[r2SCAN] Li2ZnSnS4 in Pc (remark: signs depend on the cell's orientation): Pockels tensor component r11 (electronic part) = 2.23 pm/V, Pockels tensor component r21 (electronic part) = -1.04 pm/V, Pockels tensor component r62 (electronic part) = -1.04 pm/V, Pockels tensor component r31 (electronic part) = -0.85 pm/V, Pockels tensor component r53 (electronic part) = -0.81 pm/V, Pockels tensor component r42 (electronic part) = -0.55 pm/V
[r2SCAN+rVV10] hexagonal SrAgP(0001) on rhombohedral RbTbSe2(0001): ideal work of separation = 1.49 J/m^2, shortest distance across the interface = 3.29 Å, interface dipole Δ = 2.88 eV
[LDA] rhombohedral YAlCO in No. 166 (remark: doubtful: it includes the strain energy of another functional's geometry): E_f = -1.86 eV/atom
[r2SCAN] trigonal scandium chloride(10-10) slab in No. 162: valence band maximum below the vacuum level = 8.67 eV
[HSE06] WO2Cl2 in Pmc21: optical dielectric constant = 3.31, index of refraction = 1.82, birefringence Δn = 0.112, reflectance in the transparent region below the gap = 0.085, electronic part of the polarisability (α_el) = 12.2 Å³ per formula unit
[r2SCANh] monoclinic Sn2Pt2S7Te in No. 8, neutral antisite tellurium on the tin sublattice (TeSn) (next to 5 S and 1 Te), 24-atom cell (remark: doubtful): calculated largest eigenvalue gap in the neighborhood of the Fermi level = 0.701 eV, calculated HOMO-LUMO gap = 0.701 eV
[HSE06] Si-N-O glass (40 at.% N and 20 at.% O, balance Si), holes trapped by the film itself (remark: this method failed its lab check in oxides; a learned potential made the glass; often metastable): standard deviation of the (+2/+1) charge transition level above the VBM across sites = 0.58 eV
[r2SCAN+rVV10] Sb2Se in C2/m: minimum antimony–selenium bond distance d_min = 2.85 Å